Computed values

At the r2SCAN+U level, NH5VSe2O7 (P21/m) shows a 11 component of the elastic stiffness tensor in Voigt notation of 37.2 GPa, a 12 component of the elastic stiffness tensor in Voigt notation of 27.0 GPa, a 13 component of the elastic stiffness tensor in Voigt notation of 21.2 GPa, a 22 component of the elastic stiffness tensor in Voigt notation of 148 GPa, a 23 component of the elastic stiffness tensor in Voigt notation of 27.5 GPa and a 33 component of the elastic stiffness tensor in Voigt notation of 87.7 GPa. According to r2SCAN, Zr6MnBi2 (P-62m) has a 11 component of the elastic stiffness tensor in Voigt notation of 174 GPa, a 12 component of the elastic stiffness tensor in Voigt notation of 82.0 GPa, a 13 component of the elastic stiffness tensor in Voigt notation of 70.8 GPa, a 33 component of the elastic stiffness tensor in Voigt notation of 119 GPa and a 44 component of the elastic stiffness tensor in Voigt notation of 70.1 GPa. According to r2SCAN, Cs2LiY(BH4)6 (Fm-3) has a 11 component of the elastic stiffness tensor in Voigt notation of 29.0 GPa, a 12 component of the elastic stiffness tensor in Voigt notation of 15.3 GPa and a 44 component of the elastic stiffness tensor in Voigt notation of 14.4 GPa. At the r2SCAN level, PdPtF6 (P21/c) shows a 44 component of the elastic stiffness tensor in Voigt notation of 4.7 GPa, a 55 component of the elastic stiffness tensor in Voigt notation of 10.3 GPa, a 66 component of the elastic stiffness tensor in Voigt notation of 56.4 GPa, a 15 component of the elastic stiffness tensor in Voigt notation of -3.0 GPa, a 25 component of the elastic stiffness tensor in Voigt notation of -2.7 GPa and a 35 component of the elastic stiffness tensor in Voigt notation of 10.5 GPa. At the r2SCAN level, Ag2PdAlF6 (P-1) shows a 24 component of the elastic stiffness tensor in Voigt notation of -9.0 GPa, a 25 component of the elastic stiffness tensor in Voigt notation of -15.8 GPa, a 26 component of the elastic stiffness tensor in Voigt notation of 3.8 GPa, a 34 component of the elastic stiffness tensor in Voigt notation of -2.8 GPa, a 35 component of the elastic stiffness tensor in Voigt notation of 6.3 GPa and a 36 component of the elastic stiffness tensor in Voigt notation of 3.1 GPa. According to r2SCAN, Y2Ru3Ga4 (Fmmm) has a 11 component of the elastic stiffness tensor in Voigt notation of 183 GPa, a 12 component of the elastic stiffness tensor in Voigt notation of 89.8 GPa, a 13 component of the elastic stiffness tensor in Voigt notation of 57.8 GPa, a 22 component of the elastic stiffness tensor in Voigt notation of 188 GPa, a 23 component of the elastic stiffness tensor in Voigt notation of 73.1 GPa and a 33 component of the elastic stiffness tensor in Voigt notation of 208 GPa. According to r2SCAN, IrPd5 (Cmmm) has a 44 component of the elastic stiffness tensor in Voigt notation of 93.4 GPa, a 55 component of the elastic stiffness tensor in Voigt notation of 94.3 GPa and a 66 component of the elastic stiffness tensor in Voigt notation of 89.1 GPa. At the r2SCAN+rVV10 level, C7H7CuINO (P212121) shows a 44 component of the elastic stiffness tensor in Voigt notation of 12.3 GPa, a 55 component of the elastic stiffness tensor in Voigt notation of 3.5 GPa and a 66 component of the elastic stiffness tensor in Voigt notation of 3.8 GPa.